Calculated properties

Task: estimate the PBEsol+DMFT result for MoCo2Pt (space group P4/mmm, #123).
Answer: electronic heat capacity coefficient γ 13.928 mJ/(mol K²)

Task: estimate the r2SCAN meta-GGA result for Y5ZnIn4 (space group P4/mmm).
Answer: energy above hull 24 meV/atom, cohesive energy 3.74 eV/atom, states at Fermi level 0.41 per eV per atom, unenhanced Sommerfeld coefficient 9.7 mJ/(mol K²) and density 6.27 g/cm³

Q: What does r²SCAN+U+rVV10 give for Cs3Mo2Br9 (space group P63/mmc)?
A: The isochoric heat capacity (50 K) is 196 J/(mol K), the isochoric heat capacity (100 K) is 283 J/(mol K), the isochoric heat capacity (200 K) is 329 J/(mol K), the isochoric heat capacity (298 K) is 339 J/(mol K), the isochoric heat capacity (600 K) is 347 J/(mol K) and the isochoric heat capacity (1000 K) is 349 J/(mol K).

Task: estimate the r²SCAN+rVV10 result for Ag3CuIn4Te8 (space group P-4).
Answer: isochoric heat capacity (50 K) 205 J/(mol K), isochoric heat capacity (100 K) 320 J/(mol K), isochoric heat capacity (200 K) 376 J/(mol K), isochoric heat capacity (298 K) 389 J/(mol K), isochoric heat capacity (600 K) 397 J/(mol K) and isochoric heat capacity (1000 K) 398 J/(mol K)

Task: estimate the r2SCAN meta-GGA result for Sc6PtSe2 (space group P-62m, #189).
Answer: energy above hull 101 meV/atom, cohesive energy 4.94 eV/atom, states at Fermi level 1.01 per eV per atom, unenhanced Sommerfeld coefficient 21.51 mJ/(mol K²), density 5.69 g/cm³ and formation energy with spin-orbit coupling -1.068 eV/atom

Q: What does r²SCAN, harmonic, at constant volume give for Y2CTe (space group P63/mmc)?
A: The harmonic heat capacity at 298 K by r2SCAN is 91.6 J/(mol K).

Task: estimate the r²SCAN+U result for CaVO2 (space group R-3m, #166).
Answer: vibrational entropy (50 K) 1.6 J/(mol K), vibrational entropy (100 K) 11.2 J/(mol K), vibrational entropy (200 K) 42.4 J/(mol K), vibrational entropy (298 K) 71.2 J/(mol K), vibrational entropy (600 K) 132.8 J/(mol K) and vibrational entropy (1000 K) 182.0 J/(mol K)

Task: estimate the r²SCAN+rVV10 result for Ba2Bi2O2Te3 (space group C2/m).
Answer: isochoric heat capacity (50 K) 111.6 J/(mol K), isochoric heat capacity (100 K) 164.7 J/(mol K), isochoric heat capacity (200 K) 198.9 J/(mol K), isochoric heat capacity (298 K) 211.5 J/(mol K), isochoric heat capacity (600 K) 220.5 J/(mol K) and isochoric heat capacity (1000 K) 223.2 J/(mol K)

Task: estimate the PBEsol+DMFT result for TiMoAl2 (space group Imm2).
Answer: electronic heat capacity coefficient γ 6.960 mJ/(mol K²)

Q: What does PBEsol+DMFT give for the (1 0 1) surface plane of Z phase (TaCrN) (slab thickness = 11.1 Å)?
A: The electronic heat capacity coefficient γ is 4.062 mJ/(mol K²).

Task: estimate the PET-MAD, harmonic, at constant volume, on a structure that the potential relaxed and DFT didn't result for Cu2Ge2Te3 (space group P31, #144).
Answer: harmonic heat capacity at 298 K by a learned potential 167.3 J/(mol K)

Q: What does harmonic phonons (r²SCAN, with PBEsol+U's Born charges) give for Ni5O4S (space group P63/mmc, #194)?
A: The ratio of the lowest phonon gap's upper edge to its lower (1 if there is no gap) by r2SCAN is 1, the zero-point energy by r2SCAN is 52.2 meV per atom, the vibrational entropy at 298 K by r2SCAN is 214 J/(mol K) and the harmonic heat capacity at 298 K by r2SCAN is 212 J/(mol K).

Q: What does r2SCAN meta-GGA give for CaIn2F8 (space group C2/m, #12)?
A: The vibrational entropy (50 K) is 28 J/(mol K), the vibrational entropy (100 K) is 86 J/(mol K), the vibrational entropy (200 K) is 198 J/(mol K), the vibrational entropy (298 K) is 286 J/(mol K), the vibrational entropy (600 K) is 462 J/(mol K) and the vibrational entropy (1000 K) is 598 J/(mol K).

Task: estimate the r2SCAN meta-GGA result for Pd8PtSb2 (space group C2/m, #12).
Answer: energy above hull 52 meV/atom, cohesive energy 4.24 eV/atom, states at Fermi level 0.60 per eV per atom, unenhanced Sommerfeld coefficient 15.6 mJ/(mol K²), density 12.04 g/cm³ and formation energy with spin-orbit coupling -0.270 eV/atom

Task: estimate the r²SCAN+rVV10 result for SrSe2F10 (space group C2/c, #15).
Answer: vibrational entropy (50 K) 36 J/(mol K), vibrational entropy (100 K) 105 J/(mol K), vibrational entropy (200 K) 231 J/(mol K), vibrational entropy (298 K) 332 J/(mol K), vibrational entropy (600 K) 536 J/(mol K) and vibrational entropy (1000 K) 697 J/(mol K)

Task: estimate the r2SCAN meta-GGA result for Mn3Pt7 (space group C2/m, #12).
Answer: energy above hull 21 meV/atom, cohesive energy 5.49 eV/atom, states at Fermi level 0.66 per eV per atom, unenhanced Sommerfeld coefficient 15.6 mJ/(mol K²), density 17 g/cm³ and formation energy with spin-orbit coupling -0.521 eV/atom